Simulation summary

r2SCAN+rVV10 gives BaCuSbH (space group P4/nmm) a lowest plasma energy E_p over electric-field directions of 1.55 eV, a middle principal plasma frequency normalised by the highest of 1, a flat-surface absorptance averaged over the solar spectrum of 63 %, a luminous transmittance in daylight (10 nm film) of 56 %, a −Re(ε)/Im(ε) at a wavelength of 1064 nm of 0.68 and a R at 1064 nm of 57 %.
r2SCAN predicts that LuCuAsO (space group P4/nmm) has a lowest plasma energy E_p over electric-field directions of 2.05 eV, a middle principal plasma frequency normalised by the highest of 1, a flat-surface absorptance averaged over the solar spectrum of 57 %, a −Re(ε)/Im(ε) at a wavelength of 555 nm of 0.00 and a R at 555 nm of 16 %.
r2SCAN predicts that NaCaCu2O4 (space group I4/mmm) has a lowest plasma energy E_p over electric-field directions of 0.92 eV, a middle principal plasma frequency normalised by the highest of 1, a flat-surface absorptance averaged over the solar spectrum of 60 %, a luminous transmittance in daylight (10 nm film) of 64 %, a −Re(ε)/Im(ε) at a wavelength of 633 nm of 0.00 and a R at 633 nm of 25 %.
r2SCAN predicts that cubic BaFeO3 (space group Pm-3m) has a lowest plasma energy E_p over electric-field directions of 3.31 eV, a middle principal plasma frequency normalised by the highest of 1, a flat-surface absorptance averaged over the solar spectrum of 58 %, a luminous transmittance in daylight (10 nm film) of 36 %, a −Re(ε)/Im(ε) at a wavelength of 633 nm of 0.00 and a R at 633 nm of 36 %.
r2SCAN predicts that AlZr2S4 (space group Fd-3m) has a lowest plasma energy E_p over electric-field directions of 3.13 eV, a middle principal plasma frequency normalised by the highest of 1, a flat-surface absorptance averaged over the solar spectrum of 55 %, a luminous transmittance in daylight (10 nm film) of 79 %, a −Re(ε)/Im(ε) at a wavelength of 633 nm of 0.00 and a R at 633 nm of 16 %.
r2SCAN gives Sc17CO6N10 (space group C2/m) a lowest plasma energy E_p over electric-field directions of 3.04 eV, a middle principal plasma frequency normalised by the highest of 0.73, a flat-surface absorptance averaged over the solar spectrum of 49 %, a luminous transmittance in daylight (200 nm film) of 10 %, a −Re(ε)/Im(ε) at a wavelength of 555 nm of 0.00 and a R at 555 nm of 7 %.
r2SCAN predicts that ScO (space group Fm-3m) has a lowest plasma energy E_p over electric-field directions of 7.74 eV, a middle principal plasma frequency normalised by the highest of 1, a flat-surface absorptance averaged over the solar spectrum of 9 %, a luminous transmittance in daylight (10 nm film) of 67 %, a −Re(ε)/Im(ε) at a wavelength of 633 nm of 6.44 and a R at 633 nm of 92 %.
r2SCAN gives Ba5Bi6O18 (space group P1) a lowest plasma energy E_p over electric-field directions of 0.18 eV, a middle principal plasma frequency normalised by the highest of 1, a flat-surface absorptance averaged over the solar spectrum of 72 %, a luminous transmittance in daylight (10 nm film) of 80 %, a −Re(ε)/Im(ε) at a wavelength of 633 nm of 0.00 and a R at 633 nm of 12 %.